Simulation summary

With hybrid DFT (HSE06), we obtain for calcium-site lithium in Ca₂Se₃O₈ (P1̄) (crystallographic site 2i, (x, y, z) = (0.21, 0.34, 0.04)) an ε(-/+) − Ev of 0.99 eV and an Ec − ε(-/+) of 3.94 eV.